First-principles data

crystal, space group, case, functional, remark, result
AgCuF6, #149, [11-20]–[1-100] shear strain: +2.4%, PET-OMat-S (machine-learned potential), -, minimum optical phonon frequency ω_min at the Γ point (imaginary modes negative) 126.8 cm^-1
MgCd2Zn2S5, #44, "(001) biaxial strain, ε = +0.5%", PET-OMat-S (machine-learned potential), -, minimum optical phonon frequency ω_min at the Γ point (imaginary modes negative) 44.82 cm^-1
PbCO2Cl, C2/m, "+2% biaxial strain in the (010) plane, other dimensions held", r²SCAN, -, minimum optical phonon frequency ω_min at the Γ point (imaginary modes negative) 33.79 cm^-1; average high-frequency dielectric constant 4.045; orientationally averaged refractive index in the long-wavelength limit 2.011
LaAu2B2C, I4/mmm, -, GGA-PBEsol, -, minimum optical phonon frequency ω_min at the Γ point (imaginary modes negative) 51.99 cm^-1
Pb2TeSe6, #12, -, r2SCAN+rVV10, -, minimum optical phonon frequency ω_min at the Γ point (imaginary modes negative) -117.6 cm^-1
La4Cu4O4SSe3, #99, -, GGA-PBEsol, -, "minimum optical phonon frequency ω_min at the Γ point (imaginary modes negative) 67.83 cm^-1; isotropic average of the lattice thermal conductivity tensor at 300 K 2.372 W/(m·K); κL (⊥ c, 300 K) 3.043 W/(m·K); κph ∥ c at 300 K 1.031 W/(m·K); average κL at 300 K (isotopically pure) 2.379 W/(m·K)"
ordered CuGa0.5Al1.5, #115, -, GGA-PBEsol, -, minimum optical phonon frequency ω_min at the Γ point (imaginary modes negative) 133.2 cm^-1; ab-plane electron-phonon resistivity at 300 K 4.531 uOhm cm; 300 K lattice-scattering resistivity along c 4.845 uOhm cm; λ 0.285; conduction-electron mean free path at 300 K 21.30 nm
TiRh2Ga, P4/mmm, -, GGA-PBEsol, -, minimum optical phonon frequency ω_min at the Γ point (imaginary modes negative) 100.3 cm^-1
C3S8, #2, under 3 GPa, r2SCAN+D3(BJ), -, minimum optical phonon frequency ω_min at the Γ point (imaginary modes negative) 54.17 cm^-1
ordered In0.2Al0.8Sb, #8, -, GGA-PBEsol, -, minimum optical phonon frequency ω_min at the Γ point (imaginary modes negative) 41.47 cm^-1
Nb2Zn, #139, -, GGA-PBEsol, -, minimum optical phonon frequency ω_min at the Γ point (imaginary modes negative) 166.3 cm^-1; ab-plane electron-phonon resistivity at 300 K 56.08 uOhm cm; 300 K lattice-scattering resistivity along c 28.27 uOhm cm; λ 0.567; conduction-electron mean free path at 300 K 3.165 nm
Fe6ZnSi, #123, lattice parameters set to Fe6SnSi values, r²SCAN, doubtful: it relaxed to a cell whose proportions differ from the given one's by over 8%, minimum optical phonon frequency ω_min at the Γ point (imaginary modes negative) 133.7 cm^-1